Computed values

- Mg3Nb2O8 [C2/m]: r2SCAN ρ 3.77 g/cm³, decomposition energy ΔE_d (compound minus competing phases) 179 meV per atom, cohesive energy of the solid 5.95 eV/atom
- a-Hf-La-Si-O (cation ratio Hf:La:Si = 60:30:10): r²SCAN+rVV10 (remark: a learned potential made the glass) mass density 7.75 g/cm³
- Mg3AgGa [No. 12]: r2SCAN ρ 4.33 g/cm³
- a-Ge3Se3S4: r²SCAN+rVV10 (remark: a learned potential made the glass) mass density 3.307 g/cm³, Young modulus 15.6 GPa, average number of nearest neighbors per atom 2.60, average bond length 2.288 Å, formation energy E_f -0.233 eV/atom
- CoAg2SnSe4 [No. 82]: PBEsol (remark: not the ground state) ρ 5.946 g/cm³, average nearest-neighbour interatomic distance 2.426 Å, unit cell dimension a 5.891 Å, lattice parameter c 11.41 Å, average of the 4 shortest interatomic distances from the Co site 2.322 Å
- CrSn2O6 [No. 18]: r²SCAN+U+rVV10 ρ 6.43 g/cm³, decomposition energy ΔE_d (compound minus competing phases) 33 meV per atom, electronic DOS g(E_F) 0.06 per eV per atom
- a-Ba-Zr-La-O (cation ratio Ba:Zr:La = 37:32:31): r²SCAN+rVV10 (remark: a learned potential made the glass) mass density 5.59 g/cm³
- La4NiAu3 [No. 25]: r2SCAN ρ 9.39 g/cm³, decomposition energy ΔE_d (compound minus competing phases) 20 meV per atom, cohesive energy of the solid 4.55 eV/atom, electronic DOS g(E_F) 0.82 per eV per atom
- ZnSiAs2 [No. 115]: r2SCAN ρ 4.72 g/cm³, cohesive energy of the solid 3.19 eV/atom [experiment: ZnSiAs2 (chalcopyrite, I-42d): density 4.7 g/cm³]
- AgCu2O4 [No. 14]: r2SCAN ρ 6.20 g/cm³, decomposition energy ΔE_d (compound minus competing phases) 40 meV per atom, cohesive energy of the solid 3.62 eV/atom, electronic DOS g(E_F) 0.31 per eV per atom
- La12MgNi6 [No. 204]: r²SCAN+rVV10 ρ 6.44 g/cm³, decomposition energy ΔE_d (compound minus competing phases) -8 meV per atom, cohesive energy of the solid 4.52 eV/atom, electronic DOS g(E_F) 0.95 per eV per atom
- K4NaCl5 [R-3m]: r²SCAN+rVV10 ρ 2.09 g/cm³, decomposition energy ΔE_d (compound minus competing phases) 13 meV per atom, cohesive energy of the solid 3.38 eV/atom
- ZrCuAl4 [No. 139]: r2SCAN ρ 4.64 g/cm³, decomposition energy ΔE_d (compound minus competing phases) 19 meV per atom, cohesive energy of the solid 4.41 eV/atom, electronic DOS g(E_F) 0.29 per eV per atom
- CaInICl2 [No. 36]: r2SCAN ρ 3.572 g/cm³, average nearest-neighbour interatomic distance 2.897 Å, unit cell dimension a 4.303 Å, b 14.69 Å, lattice parameter c 10.38 Å, average distance from Cl to its 2 nearest neighbors 2.743 Å
- Pu2Rh2In [P4/mbm]: PBEsol ρ 13.32 g/cm³, average nearest-neighbour interatomic distance 2.780 Å, unit cell dimension a 7.415 Å, lattice parameter c 3.667 Å, average of the 9 shortest interatomic distances from the Rh site 2.867 Å
- NiSnF4 [No. 15]: r²SCAN+U ρ 4.45 g/cm³
- Ti2TaN3 [I4/mmm]: r2SCAN ρ 8.849 g/cm³, average nearest-neighbour interatomic distance 2.106 Å, unit cell dimension a 3.047 Å, lattice parameter c 12.88 Å, average of the 6 shortest interatomic distances from the Ta site 2.155 Å
- PdSnBi [No. 166]: r²SCAN+D3(BJ) ρ 9.934 g/cm³, average nearest-neighbour interatomic distance 2.775 Å, unit cell dimension a 4.611 Å, lattice parameter c 23.64 Å, average of the 7 shortest interatomic distances from the Pd site 2.825 Å
- Y2AlGe3 [No. 62]: PBEsol ρ 5.73 g/cm³, decomposition energy ΔE_d (compound minus competing phases) 1 meV per atom, electronic DOS g(E_F) 0.42 per eV per atom
- wurtzite-derived Zn3WN4: r2SCAN ρ 7.43 g/cm³, decomposition energy ΔE_d (compound minus competing phases) -188 meV per atom, cohesive energy of the solid 4.36 eV/atom
- GdInO2 [No. 129]: r2SCAN ρ 7.22 g/cm³, decomposition energy ΔE_d (compound minus competing phases) 301 meV per atom, cohesive energy of the solid 5.44 eV/atom, electronic DOS g(E_F) 0.07 per eV per atom
- Rb2(NH2)Cl [Pnma]: r²SCAN+rVV10 ρ 3.15 g/cm³, decomposition energy ΔE_d (compound minus competing phases) 4 meV per atom, cohesive energy of the solid 3.12 eV/atom
- CsKZrF6 [P312]: PBEsol ρ 3.031 g/cm³, average nearest-neighbour interatomic distance 2.194 Å, unit cell dimension a 6.405 Å, average of the 6 shortest interatomic distances from the K site 2.618 Å
- Cd2SiTe4 [No. 82]: r²SCAN+rVV10 ρ 5.59 g/cm³, decomposition energy ΔE_d (compound minus competing phases) 2 meV per atom, cohesive energy of the solid 2.81 eV/atom
- TaReOs [No. 107]: r2SCAN ρ 19.66 g/cm³, decomposition energy ΔE_d (compound minus competing phases) 365 meV per atom, cohesive energy of the solid 7.86 eV/atom, electronic DOS g(E_F) 0.72 per eV per atom
- amorphous Al-doped Ta2O5 (18 cation % Al): r²SCAN+rVV10 (remark: a learned potential made the glass) mass density 7.01 g/cm³
- CoMnFeS4 [No. 91]: r2SCAN ρ 4.14 g/cm³
- Ba4IrO7 [No. 5]: r2SCAN ρ 6.89 g/cm³, decomposition energy ΔE_d (compound minus competing phases) -34 meV per atom, cohesive energy of the solid 5.28 eV/atom
- CaAu4In2Sn [No. 166]: PBEsol ρ 11.72 g/cm³, average nearest-neighbour interatomic distance 2.909 Å, unit cell dimension a 4.788 Å, lattice parameter c 25.19 Å, mean radius of the first coordination shell around the gold site 3.120 Å
- Fe3Pd [No. 225]: r2SCAN ρ 8.82 g/cm³, decomposition energy ΔE_d (compound minus competing phases) 84 meV per atom, cohesive energy of the solid 4.51 eV/atom, electronic DOS g(E_F) 0.61 per eV per atom
- La2W2C3 [C2/m]: r2SCAN ρ 9.789 g/cm³, average nearest-neighbour interatomic distance 2.217 Å, unit cell dimension a 12.56 Å, b 3.439 Å, lattice parameter c 6.020 Å, lattice parameter β (conventional cell) 117.2 degrees
- TaNb4Sb2 [No. 139]: r²SCAN+rVV10 ρ 9.59 g/cm³, decomposition energy ΔE_d (compound minus competing phases) 202 meV per atom, cohesive energy of the solid 6.00 eV/atom, electronic DOS g(E_F) 0.74 per eV per atom